Calculated properties

crystal	symmetry	case	theory	mobility of holes at 600 K by AMSET along the second-best axis [cm²/(V s)]	share of polar phonons in the pure crystal's scattering of holes at 600 K [%]	rate at which polar phonons scatter holes in the pure crystal at 600 K [per ps]	mobility with 10¹⁹ holes per cm³ at 600 K by AMSET [cm²/(V s)]	conductivity with 10¹⁹ holes per cm³ at 600 K by AMSET [S/cm]	peak power factor with holes at 600 K by AMSET along the best axis [μW/(cm K²)]
Cd3Te2Se	Cc	temperature: 600, carriers: holes, doping: 19	DFT (r2SCAN)	14	93	144.9	14	22	10.1